With DFT-r2SCAN, we obtain for orthorhombic ordered AgGe0.5Si0.5S2 (No. 31) a longitudinal piezoelectric e constant maximised over direction of 0.58 C/m², a maximum longitudinal piezoelectric strain coefficient of 15.6 pC/N, a maximum shear piezoelectric coefficient d of 38.2 pC/N, a magnitude of the hydrostatic piezoelectric coefficient dh of 0.7 pC/N, a piezoelectric voltage constant g33 maximized over crystal orientation of 143 mV m/N and a maximum piezoelectric coupling k² for the thickness mode of 1.5 %.
Calculations on a B interstitial defect in Hf–Si–N–O glass (18.2 at.% Hf, 18.2 at.% Si, 18.2 at.% N and 45.5 at.% O) with DFT-HSE06 (remark: this method failed its lab check in oxides; a learned potential made the glass) yield a CTL standard deviation across sites, (+3/+2), relative to E_VBM of 0.43 eV, a CTL standard deviation across sites, (+2/+1), relative to E_VBM of 0.52 eV and a CTL standard deviation across sites, (+3/+1), relative to E_VBM of 0.39 eV.
With DFT-r2SCAN, we obtain for monoclinic BaPd(SeO3)2 (No. 15) (at 300 K) an a-axis phonon thermal conductivity κph of 0.89 W/m-K, a κL along b of 1.8 W/m-K and a phonon thermal conductivity parallel to c of 1.4 W/m-K.
Calculations on a R-3m PtCoO2(0001)/P6_3/mmc Ti(0001) stack, fit 3 with r2SCAN+rVV10 yield an interfacial work of separation of 8.34 J/m2, a minimum interfacial distance of 2.59 Å and a work function of the film minus that of the substrate of 0.225 eV.
Calculations on monoclinic Ba6Au2HI3 (No. 12) with r2SCAN+rVV10 yield a Vzz(H) of -0.02 ×10²¹ V/m².
Calculations on cubic CuFeCr4S8 (copper iron chromium sulfide) (No. 216) with DFT-r2SCAN yield an average on-site force constant of Cu of 77 N/m, an average on-site force constant of Fe of 162 N/m, an average on-site force constant of Cr of 183 N/m and an average on-site force constant of S of 152 N/m.
Calculations on orthorhombic intermetallic Cu4Hg2Sn (No. 63) with a learned potential, Reuss's bound at 300 K, on a structure that the potential relaxed and DFT didn't yield a MLIP-predicted bulk modulus (Reuss average) at 300 K of 88.7 GPa.
With MACE-MPA-0 (machine-learned potential), we obtain for the (100) surface plane of tetragonal Ni4Zn3Ge (nickel zinc germanide) (No. 139) (7.7 Å film) a surface energy per unit area of 1.30 J/m2.
With DFT-r2SCAN, we obtain for trigonal ordered CdBe2S1.5Se1.5 (No. 156) a ΔHf of -0.89 eV atom⁻¹.
Calculations on monoclinic K2Zn2Si8O19 (No. 5) with DFT-r2SCAN (remark: without LO-TO splitting) yield an ω_max(Γ) of 1193 cm⁻¹.
Calculations on tetragonal intermetallic PtPdZn (No. 107) with DFT-PBEsol yield a lowest zone-center optical phonon frequency (negative if imaginary) of 113.2 cm⁻¹, a basal-plane resistivity due to electron-phonon scattering at 300 K of 3.362 micro-ohm cm, a c-axis ρe-ph at 300 K of 5.428 micro-ohm cm, an electron-phonon mass enhancement parameter λ of 0.165 and an electron mean free path at 300 K of 23.44 nm.
Calculations on PdAgO2 (Pmmm) (-1% biaxial strain in the (001) plane) with DFT-PBEsol yield a lowest zone-center optical phonon frequency (negative if imaginary) of 113.9 cm⁻¹.
With DFT-r2SCAN, we obtain for orthorhombic Zr3Mn4Si4 (zirconium manganese silicide) (No. 71) a largest local moment of 2.99 μB, a magnetisation μ0M of 0.00 T, a Fermi-level spin polarization magnitude of 0.00 % and a FM stabilisation energy against the most favourable competing order of -69 meV per magnetic atom.
Calculations on cubic intermetallic TaAl10 (No. 227) with DFT-r2SCAN yield an average QTAIM charge of Ta of -3.25 e and an average QTAIM charge of Al of 0.32 e.
With r2SCAN+rVV10, we obtain for cubic intermetallic MgScCuSn (No. 216) (remark: doubtful) a D(E) averaged from about 0.2 eV below to about 0.2 eV above EF of 0.364 states/eV per atom and a mean carrier speed at the Fermi energy of 4.888 10⁵ m/s.
Calculations on TlBiSe2 (R-3m) with r2SCAN+rVV10 and r2SCAN yield a Frohlich constant for electrons of 0.471, an electron polaron binding energy of 8.4 meV, an effective mass of the electron polaron of 0.13 m_0, a hole polaron coupling constant (Froehlich alpha) of 0.503, a hole-polaron binding energy Eb of 8.9 meV and a hole polaron effective mass of 0.15 m_0.
With r2SCAN+rVV10, we obtain for triclinic K4PuO4 (potassium plutonium oxide) (No. 2) a number of electrons per f.u. not assigned to any atom of 0.41.
With DFT-HSE06, we obtain for orthorhombic CsUF5 (cesium uranium fluoride) (No. 74) a theoretical min. direct gap of 3.74 eV.
With DFT (LDA), we obtain for rhombohedral CaMgSe2 (calcium magnesium selenide) (No. 160) an E − E(R-3m) of 71.88 meV atom⁻¹ and a mh* (harmonic average over directions) of 0.365 m_0.
With r2SCAN + spin-orbit coupling, we obtain for SrCo2Si (P63/mmc) a m_orb(Co) for M ∥ c of 0.050 μB and a Co orbital moment for magnetization along the a axis of 0.063 μB.
Calculations on tetragonal BaNb5O8 (barium niobium oxide) (No. 83) with DFT-r2SCAN yield a theoretical band gap of 0.00 eV.
Calculations on trigonal intermetallic MgHf3Co8 (No. 156) with DFT-r2SCAN yield a largest local moment of 1.67 μB, a magnetisation μ0M of 0.73 T, a Fermi-level spin polarization magnitude of 46 % and a FM stabilisation energy against the most favourable competing order of 9 meV per magnetic atom.
With DFT-r2SCAN, we obtain for LaRu2RhGa4 (R-3m) an asymmetry parameter of the electric field gradient at Rh of 0.00.
With vdW-DF2, we obtain for monoclinic PbBrI (No. 11) (-1% biaxial strain in the (100) plane) a theoretical Eg (direct) of 2.499 eV.